1. triclinic Hg4Mg2Se3Te3 in P1: LAK (remark: doubtful: it includes the strain energy of another functional's geometry) alloy formation enthalpy from the Imm2 parent compounds MgHg2Te3 and MgHg2Se3 23.16 meV/atom